Computed values

Crystal & Symmetry & measured & Method & Result \\
\hline
orthorhombic Ga$_{3}$Au$_{5}$Y$_{2}$ & Cmc2$_{1}$ & - & DFT (r2SCAN) & hull distance 16 meV per atom; cohesive energy (E$_{coh}$) 4.03 eV atom⁻¹; Fermi-level density of states 0.41 per eV per atom; unrenormalised electronic heat capacity coefficient 9.6 mJ/(mol K²); mass density 11.83 g/cm³; formation energy E$_{f}$ calculated with spin–orbit coupling (SOC) -0.666 eV atom⁻¹ \\
Mg2HfFe9 & R-3m & - & DFT (r2SCAN) & hull distance 143 meV per atom; cohesive energy (E$_{coh}$) 4.24 eV atom⁻¹; Fermi-level density of states 0.63 per eV per atom; unrenormalised electronic heat capacity coefficient 17.9 mJ/(mol K²); mass density 7.22 g/cm³; formation energy E$_{f}$ calculated with spin–orbit coupling (SOC) 0.077 eV atom⁻¹ \\
Mg2Si & Pnma & Mg2Si (Fm-3m): melting point 1102 °C, or 1375 K (congruent, thermal analysis) & PET-MAD, by thermodynamic integration & melting point predicted by a universal machine-learning interatomic potential 1172 K; heat of fusion by a universal potential 56.1 kJ/mol; relative volume change upon melting from a universal machine-learning interatomic potential 7.3 % \\
RuCo4Cu3 & Pmmm & - & PBEsol+DMFT & coefficient of the T-linear term in the electronic heat capacity 80.72 mJ/(mol K²) \\
tetragonal hafnium germanate (HfGeO$_{4}$) & I4$_{1}$/amd & - & DFT (PBEsol) & direction-averaged optical dielectric constant 4.308; mean linear thermal expansivity at 300 K 2.451 ppm/°C; macroscopic Grüneisen parameter at 300 K 0.596; isobaric heat capacity C$_{p}$ at T = 300 K 110.22 J/(mol K); entropy S at T = 298.15 K 109.98 J/(mol K); mean long-wavelength refractive index 2.076 \\
rhombohedral AgPd$_{8}$Y$_{3}$ & R3m & - & DFT (r2SCAN) & hull distance 126 meV per atom; cohesive energy (E$_{coh}$) 4.72 eV atom⁻¹; Fermi-level density of states 0.49 per eV per atom; unrenormalised electronic heat capacity coefficient 13.9 mJ/(mol K²); mass density 9.34 g/cm³ \\
orthorhombic Al$_{2}$GaPd$_{5}$ & Pbam & - & DFT (r2SCAN) & hull distance 6 meV per atom; cohesive energy (E$_{coh}$) 4.59 eV atom⁻¹; Fermi-level density of states 0.38 per eV per atom; unrenormalised electronic heat capacity coefficient 7.12 mJ/(mol K²); mass density 9.47 g/cm³ \\
In4Ga & P-1 & - & DFT (r2SCAN) & cohesive energy (E$_{coh}$) 2.45 eV atom⁻¹; Fermi-level density of states 0.43 per eV per atom; unrenormalised electronic heat capacity coefficient 5.05 mJ/(mol K²); mass density 7.09 g/cm³ \\
orthorhombic CoSmC$_{2}$ & Amm2 & - & DFT (r2SCAN) & Fermi-level density of states 0.33 per eV per atom; unrenormalised electronic heat capacity coefficient 3.12 mJ/(mol K²); mass density 7.72 g/cm³ \\
monoclinic Bi$_{5}$Ba$_{5}$Sb$_{2}$ & C2/m & - & r²SCAN+rVV10 & hull distance 92 meV per atom; cohesive energy (E$_{coh}$) 3.38 eV atom⁻¹; Fermi-level density of states 0.28 per eV per atom; unrenormalised electronic heat capacity coefficient 7.9 mJ/(mol K²); mass density 6.92 g/cm³; formation energy E$_{f}$ calculated with spin–orbit coupling (SOC) -0.929 eV atom⁻¹ \\
triclinic Y$_{16}$SiC$_{7}$S$_{8}$ & P-1 & - & r²SCAN, harmonic & upper edge divided by lower edge of the lowest-frequency gap in the r2SCAN phonon spectrum (set to 1 without a gap) 1; r2SCAN ZPE 44.0 meV per atom; S$_{vib}$(298 K, r2SCAN) 832 J/(mol K) \\
cubic PtRhHfSc & F-43m & - & DFT (r2SCAN) & hull distance 89 meV per atom; cohesive energy (E$_{coh}$) 6.44 eV atom⁻¹; Fermi-level density of states 0.67 per eV per atom; unrenormalised electronic heat capacity coefficient 6.28 mJ/(mol K²); mass density 12.39 g/cm³; formation energy E$_{f}$ calculated with spin–orbit coupling (SOC) -1.053 eV atom⁻¹ \\